Q: What does PET-MAD, harmonic, on a structure that the potential relaxed and DFT didn't give for monoclinic Pb7C2 [P21/m]?
A: The upper edge divided by lower edge of the lowest-frequency gap in the phonon spectrum computed with a machine-learning force field (1 without a gap) is 1, the zero-point energy from a machine-learned potential is 44.3 meV per atom and the vibrational contribution to the entropy at T = 298 K (ML potential) is 466.2 J/(mol K).

Task: estimate the a learned potential, harmonic, on a structure that the potential relaxed and DFT didn't result for LaGeTaO6 [P312].
Answer: upper edge divided by lower edge of the lowest-frequency gap in the phonon spectrum computed with a machine-learning force field (1 without a gap) 1.09, zero-point energy from a machine-learned potential 69.2 meV per atom and vibrational contribution to the entropy at T = 298 K (ML potential) 177.3 J/(mol K)

Task: estimate the PET-MAD, harmonic, on a structure that the potential relaxed and DFT didn't result for triclinic HfMoO5 [P-1].
Answer: upper edge divided by lower edge of the lowest-frequency gap in the phonon spectrum computed with a machine-learning force field (1 without a gap) 1, zero-point energy from a machine-learned potential 70.1 meV per atom and vibrational contribution to the entropy at T = 298 K (ML potential) 135.8 J/(mol K)

Q: What does a learned potential, harmonic, on a structure that the potential relaxed and DFT didn't give for cubic Cu(CO)(PF6) [P213]?
A: The upper edge divided by lower edge of the lowest-frequency gap in the phonon spectrum computed with a machine-learning force field (1 without a gap) is 1.32, the zero-point energy from a machine-learned potential is 79.0 meV per atom and the vibrational contribution to the entropy at T = 298 K (ML potential) is 253 J/(mol K).

Q: What does PET-MAD, harmonic, on a structure that the potential relaxed and DFT didn't give for monoclinic Al2Sn2O5 [P2/c]?
A: The upper edge divided by lower edge of the lowest-frequency gap in the phonon spectrum computed with a machine-learning force field (1 without a gap) is 1, the zero-point energy from a machine-learned potential is 71.3 meV per atom and the vibrational contribution to the entropy at T = 298 K (ML potential) is 164.7 J/(mol K).

Task: estimate the a learned potential, harmonic, on a structure that the potential relaxed and DFT didn't result for tetragonal Y5Mg4Ru4 [I4/mmm] (element: Ru).
Answer: upper edge divided by lower edge of the lowest-frequency gap in the phonon spectrum computed with a machine-learning force field (1 without a gap) 1, zero-point energy from a machine-learned potential 27.7 meV per atom, vibrational contribution to the entropy at T = 298 K (ML potential) 459 J/(mol K) and MLIP-predicted mean ruthenium phonon frequency 129 1/cm

Q: What does PET-MAD, harmonic, on a structure that the potential relaxed and DFT didn't give for monoclinic Mg3AgSb3 [Cm]?
A: The upper edge divided by lower edge of the lowest-frequency gap in the phonon spectrum computed with a machine-learning force field (1 without a gap) is 1, the zero-point energy from a machine-learned potential is 25.2 meV per atom and the vibrational contribution to the entropy at T = 298 K (ML potential) is 280.7 J/(mol K).

Q: What does PET-MAD, harmonic, on a structure that the potential relaxed and DFT didn't give for SrCdAlF7 [Pnma]?
A: The upper edge divided by lower edge of the lowest-frequency gap in the phonon spectrum computed with a machine-learning force field (1 without a gap) is 1.02, the zero-point energy from a machine-learned potential is 52.5 meV per atom and the vibrational contribution to the entropy at T = 298 K (ML potential) is 250 J/(mol K).